First-principles data

When a Ge atom occupying an O lattice site (6-fold site) in hexagonal La2O3 (P-3m1, No. 164) (sublattice concentration 1/18) is calculated with BLYP, the M_tot per cell is 2 μ_B and the highest spin moment of any atom is 0.932 μ_B. We ran N12 on a neutral H vacancy in LiOH (P4/nmm) (24-atom cell) and found that its M_tot per cell is 1 μ_B and its highest spin moment of any atom is 0.730 μ_B. When an As atom occupying a Se lattice site in monoclinic RuBa2O2Se2 (C2/m, No. 12) (dopant: As, 25%) is calculated with AM05, the M_tot per cell is 3 μ_B and the highest spin moment of any atom is 1.325 μ_B. When a Ge atom occupying a vanadium lattice site in scheelite-type VYO4 (sublattice concentration 1/4) is calculated with r²SCAN, the M_tot per cell is 1 μ_B and the highest spin moment of any atom is 0.144 μ_B. We ran r2SCAN+rVV10 on an I atom occupying a Cl lattice site (next to 1 Mn) in tetragonal MnRb2Cl4 (I4/mmm, No. 139) (sublattice concentration 1/16) and found that its M_tot per cell is 0.000 μ_B and its highest spin moment of any atom is 4.534 μ_B. We ran r2SCAN+rVV10 on a Co atom occupying a Cu lattice site in černýite (SnCdCu2S4) (sublattice concentration 1/8) (remark: doubtful: the run may have ended in a false, metastable or unconverged electronic or spin state) and found that its M_tot per cell is 2.074 μ_B and its highest spin moment of any atom is 2.063 μ_B. We ran DD-PBE0 on a Sb atom occupying a Se lattice site (site 2 of 5) in trigonal ordered CdS0.375Se0.625 (P3m1, No. 156) (sublattice concentration 1/15) (remark: doubtful: the k-mesh, or the interpolation on it, may be too coarse) and found that its M_tot per cell is 0.000 μ_B and its highest spin moment of any atom is 0.000 μ_B. When a neutral B-site vacancy in wurtzite BP (36-atom supercell) is calculated with PBEsol+D3(BJ) (remark: doubtful: the moment doesn't fit the electron count, so bands are partly filled on this k-mesh), the M_tot per cell is 0.636 μ_B and the highest spin moment of any atom is 0.205 μ_B. We ran N12 on a neutral Zn-site vacancy (next to 3 S and 1 Te) in trigonal Zn4Mg2S5Te (P3, No. 143) (36-atom supercell) and found that its M_tot per cell is 1.911 μ_B and its highest spin moment of any atom is 0.297 μ_B. When a neutral Mn-site vacancy (site 2 of 2) in orthorhombic Mn3Cs2Te4 (Ibam, No. 72) (36-atom supercell) is calculated with LC-ωPBE (remark: not the ground state), the M_tot per cell is 53 μ_B and the highest spin moment of any atom is 4.662 μ_B. When a Cr atom occupying a vanadium lattice site in orthorhombic VTaO5 (Pnma, No. 62) (sublattice concentration 1/4) is calculated with r2SCAN+rVV10, the M_tot per cell is 1 μ_B and the highest spin moment of any atom is 0.768 μ_B. We ran PBEsol on the neutral F interstitial in trigonal Zn4Cd4SSe7 (P3m1, No. 156) (48-atom supercell) (remark: doubtful) and found that its M_tot per cell is 0.212 μ_B and its highest spin moment of any atom is 0.038 μ_B. We ran HSE06 on a C atom occupying a Ga lattice site in hexagonal GaYO3 (P63cm, No. 185) (sublattice concentration 1/6) (remark: doubtful) and found that its M_tot per cell is 0.500 μ_B and its highest spin moment of any atom is 0.085 μ_B. We ran r2SCAN+rVV10 on a neutral Sn-site vacancy in tetragonal SnMnTl2Te4 (I-42m, No. 121) (32-atom supercell) (remark: not the ground state) and found that its M_tot per cell is 16 μ_B and its highest spin moment of any atom is 4.452 μ_B. When a Ni atom occupying a Cu lattice site (site 1 of 2) in tetragonal SnCu2BeTe4 (I-4, No. 82) (sublattice concentration 1/8) is calculated with r²SCAN, the M_tot per cell is 1 μ_B and the highest spin moment of any atom is 0.774 μ_B. We ran LDA on a Cd atom occupying a Bi lattice site (site 2 of 3) in nevskite (BiSe) (sublattice concentration 1/18) (remark: doubtful) and found that its M_tot per cell is 0.305 μ_B and its highest spin moment of any atom is 0.039 μ_B.